{"formula": "TiRh4Zn2Mg", "sg": "P4/mmm", "xc": "r²SCAN+D3(BJ)", "cell volume (8 atoms) [Å³]": 108.9, "volume per atom [Å³]": 13.61}
{"formula": "Li12BiSb3", "sg": "Imm2", "xc": "PBEsol", "volume of the unit cell (32 atoms) [Å³]": 626.3}
{"formula": "hilgardite-type Pb2B5O9Br", "xc": "r2SCAN", "volume of the conventional unit cell [Å³]": 868.4, "number of formula units Z": 4}
{"formula": "ZnVO3F", "sg": "Pca21", "xc": "r²SCAN+rVV10", "conventional cell volume (Z = 4) [Å³]": 244.6, "volume per atom [Å³]": 10.19}
{"formula": "Li3Lu2ScPt3Ge3", "sg": "Imm2", "xc": "PBE0-1/3+SOC", "unit cell volume (Z = 2) [Å³]": 381.5, "volume per atom [Å³]": 15.90}
{"formula": "BaCaSrFeO6", "sg": "I-4", "xc": "PET-OMat-S (machine-learned potential)", "volume of the unit cell (Z = 2) [Å³]": 290.8}
{"formula": "Ba2Hf6N9", "sg": "P-31m", "xc": "r2SCAN", "unit cell volume [Å³]": 250.1, "number of formula units Z": 1}
{"formula": "Cd17Tl2", "sg": "R-3m", "xc": "r2SCAN", "cell volume (hexagonal axes) [Å³]": 1346, "number of atoms in the cell": 57, "volume per atom [Å³]": 23.61}